[DFT (r2SCAN)] amorphous Si95Ti5 oxynitride with 12% N (remark: a learned potential made the glass): formation energy = -2.642 eV per atom
[DFT (r2SCAN)] glassy Al0.52Ta0.35Si0.08Ti0.05O1.915 (remark: a learned potential made the glass): formation energy = -3.037 eV per atom
[DFT (r2SCAN)] glassy Al0.71La0.24Si0.05O1.525 (remark: a learned potential made the glass): formation energy = -3.284 eV per atom
[DFT (r2SCAN)] glassy SiYAlOxNy (Si:Y:Al = 58:35:7, O:N = 70:30) (remark: a learned potential made the glass): formation energy = -2.630 eV per atom
[r2SCAN+D3] glassy Ge25Se67Si8 (remark: a learned potential made the glass): formation energy = -0.238 eV per atom
[r2SCAN+D3] glassy Ge19Sb5Se9.1Te66.9 (remark: a learned potential made the glass): formation energy = 0.031 eV per atom